DFT results

* Rb₂CuI₃ (Pnma, orthorhombic): r²SCAN volume of the conventional unit cell (24 atoms) 963.8 Å³
* Eu₂Cu₄As₅ (I4/mmm, tetragonal): r²SCAN volume of the conventional unit cell 413.6 Å³, number of formula units Z 2, volume per atom 18.80 Å³
* BaPt₅Si (P4/mmm, tetragonal): r²SCAN unit cell volume 125.9 Å³, number of atoms in the cell 7, volume per atom 17.99 Å³
* IrCu₁₅ (P6̄m2, hexagonal): HSE06 unit cell volume 194.8 Å³, number of atoms in the cell 16, volume per atom 12.17 Å³
* C₃H₁₂GaN (R3m, rhombohedral): r2SCAN+D3(BJ) cell volume (hexagonal axes) 468.9 Å³, number of formula units Z 3
* InGaNAs (P3m1): optB88-vdW volume of the unit cell 160.5 Å³, number of formula units Z 2, volume per atom 20.06 Å³
* NaFe₄As₂ (R3̄m, rhombohedral): r²SCAN cell volume (hexagonal axes) 343.1 Å³, number of formula units Z 3
* ordered Mg₀.₁₂₅Cd₀.₂₅Zn₀.₆₂₅Se (P3m1, trigonal): GGA-PBE unit cell volume (16 atoms) 406.5 Å³
* RuNiAl3 (I4mm): PET-OMat-S (machine-learned potential) volume of the conventional unit cell 133.3 Å³, number of formula units Z 2
* simple cubic elemental bismuth: vdW-DF volume of the conventional unit cell 37.51 Å³, number of atoms in the cell 1
* Tl2Te5 (C2/m): GGA-PBEsol volume of the unit cell 457.5 Å³, number of atoms in the cell 14, volume per atom 32.68 Å³
* Ti₂NbSn (Ama2, orthorhombic): GGA-PBEsol unit cell volume (Z = 4) 282.0 Å³, volume per atom 17.62 Å³
* hcp scandium (P6₃/mmc, hexagonal): r²SCAN unit cell volume 49.97 Å³, number of atoms in the cell 2, volume per atom 24.98 Å³
* SnGeSe₂ (P4/mmm, tetragonal): GGA-PBE unit cell volume 101.4 Å³, number of formula units Z 1
* Fr₂TlMo₃F₁₂ (R3̄m, rhombohedral): r2SCAN+U unit cell volume (hexagonal axes, 54 atoms) 1047 Å³, volume per atom 19.38 Å³
* TaW₃S₂Se₆ (Pm, monoclinic): LDA unit cell volume (Z = 1) 230.1 Å³